Computed values

Tb4Sb3 (I-43d), dilute Mn solute; r²SCAN+rVV10 (remark: it replaces Sb; 4f moments left out); heat of solution at saturation 0.80 eV; change of volume 0.9 Å³ per solute atom; solute moment 4.0 μB
Zr4N3S (P6_3/mmc); r2SCAN; states at the Fermi level 0.31 per eV per atom
FeCoZnSi (Pmma), superlattice with 2/2 periodicity; PBEsol; density 7.974 g/cm³; mean distance to the nearest neighbour 2.371 Å; lattice constant a 3.889 Å; lattice constant b 5.739 Å; lattice constant c 7.771 Å; mean distance from Fe to its 13 nearest neighbours 2.537 Å
Ag3AuTeSe (R3), +0.8% biaxial strain in the (0001) plane; PET-MAD-S 1.6 (machine-learned potential); energy relative to the unstrained cell 0.638 meV/atom; mean in-plane stress, positive in tension 0.535 GPa
In6Ti2O13 (R-3); r2SCAN; energy of formation -2.2 eV/atom
Zn2SSe (I-42d); HSE06; lowest optical phonon at the zone centre (negative if imaginary) 80.36 cm⁻¹
Ga2TeSeS (Cc); r²SCAN+rVV10; elastic constant (C11) 58.8 GPa; elastic constant (C12) 15.8 GPa; elastic constant (C13) 17.6 GPa; elastic constant (C22) 35.9 GPa; elastic constant (C23) 30.3 GPa; elastic constant (C33) 89.4 GPa
FeIrGa (Pnma); r²SCAN+rVV10; density 13.05 g/cm³; energy above competing phases 72 meV/atom; cohesive energy 5.47 eV/atom; states at Fermi level 0.40 per eV per atom
Ta3Nb3Pt2 (R32); r2SCAN; volume 17 Å³/atom
Sc3HfNi8 (R3m); r2SCAN; interband ε2 (3 eV) 12; interband ε2 (5 eV) 7.8
Ba2ScF8 (C2/m); r2SCAN; mean electron mass 5.90 m_e
AcFeN2 (P3_121); r2SCAN; net moment 0.0 μB/atom
In2Al2P3As (Pmm2); r2SCAN (remark: without LO-TO splitting); top optical phonon 422 cm-1
GaAlSe3 (R3c); SevenNet-0 (machine-learned potential); volume 22 Å³/atom
molybdenum sulfide selenide (P-3m1), point defect Nb_{Mo}, optimal growth conditions for forming the defect; r²SCAN+rVV10 with HSE06 band edges; formation energy with Fermi level in mid gap -0.30 eV
CrTi6S12 (C2/m); r2SCAN; elastic constant (C44) 58.9 GPa; elastic constant (C55) 41.4 GPa; elastic constant (C66) 34.2 GPa; elastic constant (C15) -11.5 GPa; elastic constant (C25) -2.6 GPa; elastic constant (C35) -27.5 GPa